Formula	Symmetry	Theory	Result
C8H16O4	I4	r²SCAN+rVV10 shifted to the HSE06 gap	zero-frequency electronic refractive index 1.56; electronic dielectric constant 2.43; refractive index at a wavelength of 589 nm 1.57; long-wavelength refractive-index anisotropy 0.020; optical anisotropy Δn (589 nm) 0.020; V_d 81
CoFeP2O8	P2_1/m	r²SCAN+U shifted to the HSE06 gap	zero-frequency electronic refractive index 1.93; electronic dielectric constant 3.72; refractive index at a wavelength of 589 nm 2.04; long-wavelength refractive-index anisotropy 0.260; optical anisotropy Δn (589 nm) 0.386; V_d 7.9
ZrAg2F6	C2/c	r²SCAN shifted to the HSE06 gap	zero-frequency electronic refractive index 1.68; electronic dielectric constant 2.81; refractive index at a wavelength of 589 nm 1.69; long-wavelength refractive-index anisotropy 0.038; optical anisotropy Δn (589 nm) 0.041; V_d 56
Pb2NaSbBr8	P2/m	r²SCAN+rVV10 shifted to the HSE06 gap	zero-frequency electronic refractive index 2.24; electronic dielectric constant 5.00; refractive index at a wavelength of 589 nm 2.41; long-wavelength refractive-index anisotropy 0.024; optical anisotropy Δn (589 nm) 0.064; V_d 7.8
PdSrCsF6	Imma	r²SCAN shifted to the HSE06 gap	zero-frequency electronic refractive index 1.63; electronic dielectric constant 2.67; refractive index at a wavelength of 589 nm 1.70; long-wavelength refractive-index anisotropy 0.125; optical anisotropy Δn (589 nm) 0.241; V_d 9.4
nickel chromite	Ima2	r²SCAN+U shifted to the HSE06 gap	zero-frequency electronic refractive index 2.13; electronic dielectric constant 4.54; refractive index at a wavelength of 589 nm 2.19; long-wavelength refractive-index anisotropy 0.026; optical anisotropy Δn (589 nm) 0.032; V_d 25
Tc2RbCsO8	R-3m	r²SCAN shifted to the HSE06 gap	zero-frequency electronic refractive index 1.85; electronic dielectric constant 3.44; refractive index at a wavelength of 589 nm 1.90; long-wavelength refractive-index anisotropy 0.005; optical anisotropy Δn (589 nm) 0.004; V_d 24
C12N2Br2F8	P2_1/c	r²SCAN+rVV10 shifted to the HSE06 gap	zero-frequency electronic refractive index 1.93; electronic dielectric constant 3.74; refractive index at a wavelength of 589 nm 2.13; long-wavelength refractive-index anisotropy 0.924; optical anisotropy Δn (589 nm) 1.311; direct absorption edge (α = 1 μm⁻¹) 2.92 eV
RhHgRbF6	P312	r²SCAN shifted to the HSE06 gap	zero-frequency electronic refractive index 1.58; electronic dielectric constant 2.50; refractive index at a wavelength of 589 nm 1.61; long-wavelength refractive-index anisotropy 0.102; optical anisotropy Δn (589 nm) 0.128; V_d 22
NaGdO2	I41/amd	r²SCAN shifted to the HSE06 gap	zero-frequency electronic refractive index 1.87; electronic dielectric constant 3.51; refractive index at a wavelength of 589 nm 1.91; long-wavelength refractive-index anisotropy 0.032; optical anisotropy Δn (589 nm) 0.034; V_d 37
NiPbNa2F8	Cmmm	r²SCAN+U shifted to the HSE06 gap	zero-frequency electronic refractive index 1.51; electronic dielectric constant 2.29; refractive index at a wavelength of 589 nm 1.54; long-wavelength refractive-index anisotropy 0.085; optical anisotropy Δn (589 nm) 0.105; V_d 22
KGeH	P21/m	r²SCAN+rVV10 shifted to the HSE06 gap	zero-frequency electronic refractive index 2.72; electronic dielectric constant 7.40; refractive index at a wavelength of 589 nm 3.34; long-wavelength refractive-index anisotropy 1.019; optical anisotropy Δn (589 nm) 2.308; direct absorption edge (α = 1 μm⁻¹) 1.10 eV
VNa2F6	C2/m	r²SCAN+U shifted to the HSE06 gap	zero-frequency electronic refractive index 1.50; electronic dielectric constant 2.26; refractive index at a wavelength of 589 nm 1.52; long-wavelength refractive-index anisotropy 0.019; optical anisotropy Δn (589 nm) 0.021; V_d 41
ErIBr2	C2/m	r²SCAN+rVV10 shifted to the HSE06 gap	zero-frequency electronic refractive index 1.95; electronic dielectric constant 3.78; refractive index at a wavelength of 589 nm 2.00; long-wavelength refractive-index anisotropy 0.065; optical anisotropy Δn (589 nm) 0.078; V_d 23
cobalt monogermanide	Pnma	r²SCAN shifted to the HSE06 gap	zero-frequency electronic refractive index 4.45; electronic dielectric constant 19.8; refractive index at a wavelength of 589 nm 6.68; long-wavelength refractive-index anisotropy 0.484; optical anisotropy Δn (589 nm) 2.128; direct absorption edge (α = 1 μm⁻¹) 1.89 eV
TiZnBaF7	P2_1/c	r²SCAN+U shifted to the HSE06 gap	zero-frequency electronic refractive index 1.55; electronic dielectric constant 2.41; refractive index at a wavelength of 589 nm 1.56; long-wavelength refractive-index anisotropy 0.025; optical anisotropy Δn (589 nm) 0.026; V_d 74